compound  space group  system  theory  wave-like tunneling fraction of the lattice thermal conductivity at room temperature from the Boltzmann transport equation in r2SCAN with the mass of one element altered [%]  four-phonon scattering fraction for heat-carrying modes at room temperature from the Boltzmann transport equation with r2SCAN and an altered atomic mass for one element [%]  κ-weighted median phonon MFP at room temperature with mass substitution on one element (Boltzmann transport, r2SCAN meta-GGA) [nm]  κ_ph,a (300 K, r2SCAN BTE, modified mass for one atomic species) [W/m-K]  r2SCAN lattice thermal conductivity κ_lat in the b direction at room temperature from the Boltzmann transport equation with one element's mass altered [W/m-K]  phonon thermal conductivity in the c direction at room temperature from the BTE with r2SCAN force constants and one element assigned a different mass [W/m-K]
Zn2Al2S5  C2, #5  temperature: 300, grain: 20, mass of: Al, mass: 65.4  Boltzmann equation in r²SCAN, with Al's mass set to 65.4  1.06  7.1  166.5  11.51  9.05  10.72
FeSi2  Cmce  temperature: 300, mass of: Fe, mass: 101.1  Boltzmann equation in r²SCAN, with Fe's mass set to 101.1  2.22  1.7  68.7  24.14  21.26  21.56
RbCuSe4  P212121, #19  temperature: 300, mass of: Rb, mass: 204.4  Boltzmann equation in r²SCAN+rVV10, with Rb's mass set to 204.4  15.07  9.2  12.0  0.89  0.41  0.36